Computed values

the RPA on formation and cohesion (on r2SCAN's orbitals) run on white P in P-1 finished: RPA cohesive energy = 3.17 eV/atom, formation energy in the random phase approximation = 0.17 eV/atom [observed: P (phase not stated): cohesive energy 3.26 eV per atom (atomisation enthalpy), formation enthalpy -4.2 kcal/mol (relative to solid P4)]
the RPA on formation and cohesion (on r2SCAN's orbitals) run on CuTaNbS4 in P3m1 finished: RPA cohesive energy = 5.22 eV/atom, formation energy in the random phase approximation = -1.05 eV/atom